Computed values

- Mo2NiRe2S8 (space group No. 44): HSE06 hybrid DFT theoretical band gap 1.59 eV
- CuRb2Sb (space group No. 63): r2SCAN meta-GGA density 4.07 g/cm³, energy above competing phases 17 meV/atom, cohesive energy 2.37 eV/atom
- Mn3Pd12Rh (space group No. 123): r2SCAN meta-GGA plasma frequency 5.25 eV, rms Fermi velocity 4.43 ×10⁵ m/s, resistivity times mean free path 10.5 ×10⁻¹⁶ Ω m², lowest plasma frequency 4.78 eV, highest plasma frequency 5.47 eV, resistivity times mean free path along best axis 9.16 ×10⁻¹⁶ Ω m²
- FHO3S (space group No. 19): r2SCAN+rVV10 shear modulus 10.1 GPa, Young's modulus 24.4 GPa, Poisson ratio 0.21, density 2.34 g/cm³, hydrostatic bulk modulus 12.5 GPa, universal anisotropy index 1.3
- CFe2MnSn (space group No. 12): r2SCAN meta-GGA mean Bader basin volume (Mn) 10.8 Å³, mean Bader basin volume (Fe) 11.2 Å³, mean Bader basin volume (Sn) 20.0 Å³, mean Bader basin volume (C) 10.0 Å³
- CoS6Ta2 (space group No. 12): r2SCAN+rVV10 formation energy -0.97 eV per atom
- IrNi2Ti (space group No. 123): r2SCAN meta-GGA quadrupole coupling size (Ni) 7.84 MHz, highest NQR line (Ni) 4.44 MHz
- B3Cd4LuO10 (space group No. 8): SCAN lattice constant a 7.906 Å, lattice constant b 15.690 Å, lattice constant c 3.439 Å, cell angle β 99.66 degrees
- F6PbZr (space group No. 67): r2SCAN meta-GGA hole mass (harmonic mean over directions) 0.929 m_e, median energy of the optical transitions 9.531 eV
- Cu4GeIn (space group No. 216): r2SCAN meta-GGA interband ε2 (3 eV) 10, interband ε2 (5 eV) 6.9
- AlFe(001) surface (space group No. 74), thickness t = 12.3 Å: r2SCAN meta-GGA surface energy 1.70 J/m²
- PtSiSb (space group P21/c): r2SCAN meta-GGA mean phonon frequency 200 cm-1, Debye temperature of the mean phonon frequency 383 K, widest phonon gap 59 cm-1, zero point energy 37.1 meV/atom, isochoric specific heat at 298 K 0.198 J/(g K)